Within PBEsol+D3(BJ), carbon diselenide in Cmce, no. 64 (under an applied pressure of 1.5 GPa) (remark: doubtful: it relaxed to a cell whose proportions differ from the given one's by over 8%) is found to have a wavenumber of the lowest-lying optical phonon at the Brillouin zone centre (negative if imaginary) of 52.28 cm⁻¹.
Within r2SCAN meta-GGA, SmH3 in P-3c1 is found to have an average atomic basin volume of samarium from Bader analysis of 16.9 Å3 and an average atomic basin volume of hydrogen from Bader analysis of 8.3 Å3.
Within r2SCAN meta-GGA, Ga2Al3O8 in C2/m, no. 12 is found to have a compression modulus of 192 GPa.
Within r2SCAN meta-GGA, Pu2O3 in P-3m1 is found to have a net spin moment of 2.00 Bohr magnetons per atom.
Within r2SCAN meta-GGA, HfZrRhCu in F-43m, no. 216 is found to have an imaginary part of the dielectric constant due to interband transitions at 0.5 eV of 95, an imaginary part of the dielectric constant due to interband transitions at 0.75 eV of 90, an imaginary part of the dielectric constant due to interband transitions at 1 eV of 38, an imaginary part of the dielectric constant due to interband transitions at 1.25 eV of 19, an imaginary part of the dielectric constant due to interband transitions at 1.5 eV of 13 and an imaginary part of the dielectric constant due to interband transitions at 2 eV of 11.
Within HSE06 hybrid DFT, a S_Cl center in iodine trichloride in P2_1/c, no. 14 (4e Wyckoff site, (x, y, z) = (0.29, 0.08, 0.32)) is found to have a donor level (+/0) above E_v of 1.10 eV, a donor level (+/0) below E_c of 1.79 eV, an acceptor level (0/-) above E_v of 1.58 eV and an acceptor level (0/-) below E_c of 1.31 eV.
LaAuO2 in R-3m, no. 166 was studied in r²SCAN shifted to the HSE06 gap + SOC, where its real part of the refractive index at 589 nm with the electric field perpendicular to c equals 2.29 and its refractive index at 589 nm for light polarized along c equals 2.19.
Within r2SCAN meta-GGA, Bi2TiO5 in Cmc21 is found to have a high-frequency dielectric constant ε_∞ (r2SCAN) of 5.08.
Mg2ScNbO6 in Fm-3m was studied in r2SCAN meta-GGA, where its formation enthalpy equals -2.64 eV/atom.
Within HSE06+D3(BJ), VSe2 in R3m (at 1 GPa) is found to have a net spin moment of 0.33 Bohr magnetons per atom.
CoNi7 in P-6m2, no. 187 was studied in r2SCAN meta-GGA, where its dω/dP of the highest-frequency phonon equals 3.3 cm-1/GPa, its Grüneisen parameter of the highest-frequency mode equals 2.50, its minimum mode Grüneisen parameter for frequencies at or above 50 cm-1 equals 1.6 and its bulk modulus equals 221 GPa.
NaAgPbCl4 in Imma, no. 74 was studied in r²SCAN+rVV10, where its average electron effective mass equals 0.68 m0.
Within r2SCAN meta-GGA, BaSr2F6 in I4/mmm, no. 139 is found to have a heat capacity per unit mass at constant volume and 298 K of 0.482 J/g·K.
Ag2CuF4 in Cmmm was studied in r²SCAN+U, where its saturation magnetization equals 0.10 T.
bismuth monotelluride in Fm-3m, no. 225 was studied in r2SCAN meta-GGA, where its calculated energy gap equals 0.00 eV.
Within r²SCAN+rVV10, C12H9Cl3N2Sn in P-1, no. 2 is found to have an effective mass of holes at 5° to the bc-plane normal of 2.2 m0 and a hole eff. mass (5° from [011]) of 2.5 m0.